{"formula": "hexagonal Y3PdAl3Sn2", "sg": "P-62m", "xc": "r²SCAN", "reflectance (450 nm) [%]": 52, "reflectance (550 nm) [%]": 48, "reflectance (633 nm) [%]": 50, "reflectance (650 nm) [%]": 51}
{"formula": "tetragonal Cs4LiPu3O12", "sg": "I4/m", "xc": "r2SCAN+U", "energy above hull [meV/atom]": 53, "density [g/cm³]": 7.11}
{"formula": "hexagonal Na2Rh12Sb7", "sg": "P-6", "xc": "r²SCAN", "bulk modulus [GPa]": 143}
{"formula": "tetragonal Ag2BeGeO4", "sg": "I-4", "xc": "HSE06", "electronic permittivity": 3.91, "refractive index": 1.98, "birefringence": 0.026, "reflectance below the gap": 0.108, "electronic polarisability [Å³ per formula unit]": 11.1}
{"formula": "tetragonal ScGe2TaO8", "sg": "I-4m2", "xc": "HSE06", "theoretical band gap [eV]": 5.57}
{"formula": "PdPt2NiGe2", "sg": "P3m1", "case": "(11-20) surface, 6.0 Å film", "xc": "PBEsol+DMFT", "largest lasting moment of a d shell in the paramagnet [μB]": 0.098, "largest instantaneous moment of a d shell [μB]": 0.986, "mass enhancement of the quasiparticles": 1.141}
{"formula": "tetragonal Hf2Pt9Al", "sg": "P4/mmm", "xc": "r²SCAN", "formation energy [eV/atom]": -1.02}
{"formula": "Os2Ga5Al", "sg": "Cmm2", "xc": "HSE06", "theoretical band gap [eV]": 1.06}
{"formula": "hexagonal V4GeC2P", "sg": "P-6m2", "xc": "r²SCAN", "nearest neighbours (V–C) [Å]": 2.03, "nearest neighbours (V–P) [Å]": 2.40, "nearest neighbours (V–Ge) [Å]": 2.62}
{"formula": "PdNiF6", "sg": "R-3", "case": "spins parallel", "xc": "LDA", "magnetic moment [μB/atom]": 0.25, "lab value": "PdNiF6 (LiSbF6 type, R-3): saturation moment per atom 0.177 μB (4.2 K, magnetization vs 1/H)"}
{"formula": "tetragonal Cu2MgO4", "sg": "I4_1/a", "case": "Cr-for-Mg substitution", "xc": "r2SCAN with HSE06 band edges", "remark": "further charges may be stable", "transition level above valence band (+2/+1) [eV]": 1.71, "transition level below conduction band (+2/+1) [eV]": 0.41}
{"formula": "monoclinic NiCo2O6", "sg": "C2/m", "xc": "r2SCAN+U+rVV10", "hole density of states mass [m_e]": 7.4, "effective density of valence states at 300 K [per cm³]": 5.1e+20, "distance to the next valence band of its spin [eV]": 0.06}
{"formula": "Co2RhBi3", "sg": "P63/mcm", "case": "double counting: fixed, kelvin: 600", "xc": "PBEsol+DMFT at 600 K with a fixed double counting, paramagnetic", "paramagnet's gap by DMFT [eV]": 0.0, "mass enhancement by DMFT": 1.60, "electronic heat capacity coefficient γ by DMFT, per formula unit [mJ/(mol K²)]": 22.1, "paramagnet's largest lasting local moment along one axis by DMFT [μB]": 0.47, "largest instantaneous local moment along one axis by DMFT [μB]": 1.48}
{"formula": "Im-3m Nb(111) on Cmmm BiTi8O7(010)", "xc": "r2SCAN+rVV10", "work of separation [J/m²]": 2.51, "shortest distance across [Å]": 2.17, "contact potential [eV]": 0.464}
{"formula": "rhombohedral Na2LiVCl6", "sg": "R3", "xc": "HSE06", "sizes of the largest moments within atomic spheres (V) [μB]": 1.76}
{"formula": "Mg2NiIr5B2", "sg": "P4/mbm", "xc": "r²SCAN", "volume [Å³/atom]": 12.6}
{"formula": "orthorhombic Mg14NiMnO16", "sg": "Pmmm", "xc": "r2SCAN+U", "rms displacement at 298 K (Mn, a) [Å]": 0.059, "rms displacement at 298 K (Mn, b) [Å]": 0.062, "rms displacement at 298 K (Mn, c) [Å]": 0.063, "rms displacement at 298 K (O, a) [Å]": 0.063, "rms displacement at 298 K (O, b) [Å]": 0.064, "rms displacement at 298 K (O, c) [Å]": 0.064}
{"formula": "orthorhombic Gd2IrO6", "sg": "P2_12_12_1", "case": "(120) surface, outermost layer half a plane of O, subsurface half a plane of O, O, IrO, O, Gd2IrO7 and Gd", "xc": "r²SCAN", "outer atoms move out from slab middle (O) [Å]": 0.01}
{"formula": "Ir7GeSi6", "sg": "P4/mmm", "xc": "r²SCAN", "remark": "doubtful: it includes the strain energy of another functional's geometry", "formation energy [eV/atom]": -0.27}
{"formula": "rhombohedral TaV2MoO6", "sg": "R3", "xc": "PBEsol", "remark": "doubtful: it relaxed to a cell whose proportions differ from the given one's by over 8%", "lowest optical phonon at the zone centre (negative if imaginary) [cm⁻¹]": 143.3}
{"formula": "tetragonal Y4AsTe3", "sg": "I4/mmm", "xc": "r2SCAN+rVV10", "states at the Fermi level [per eV per atom]": 0.41}
{"formula": "TiIrPdZn", "sg": "I-4m2", "xc": "r²SCAN", "mean Bader charge (Ti) [e]": 1.57, "mean Bader charge (Ir) [e]": -1.26, "mean Bader charge (Pd) [e]": -0.65, "mean Bader charge (Zn) [e]": 0.34}
{"formula": "tetragonal LaRh2Ga2", "sg": "P4/nmm", "xc": "r²SCAN", "superconducting gap [meV]": 0.56, "gap spread [%]": 38, "London penetration depth [nm]": 71, "coherence length [nm]": 93, "Sommerfeld coefficient with phonon enhancement [mJ/(K² mol of formula units)]": 10, "states of both spins at Fermi level [per eV per atom]": 0.46}
{"formula": "Tl2AgPdCl6", "sg": "I4/m", "xc": "HSE06", "sizes of the largest moments within atomic spheres (Pd) [μB]": 0.76}